First-principles data

When amorphous In0.75Sn0.15Ga0.1O1.575 is calculated with r2SCAN+rVV10 (remark: a learned potential made the glass; this method failed its lab check; its conductivities tend to be low), the κAF at 600 K is 0.915 W m⁻¹ K⁻¹.
We ran r2SCAN+rVV10 on amorphous As11Se30Te59 (remark: a learned potential made the glass; this method failed its lab check; its conductivities tend to be low) and found that its κAF at 100 K is 0.124 W m⁻¹ K⁻¹, its κAF at 150 K is 0.128 W m⁻¹ K⁻¹, its κAF at 200 K is 0.129 W m⁻¹ K⁻¹, its κAF at 250 K is 0.130 W m⁻¹ K⁻¹, its κAF at 400 K is 0.131 W m⁻¹ K⁻¹ and its κAF at 500 K is 0.131 W m⁻¹ K⁻¹.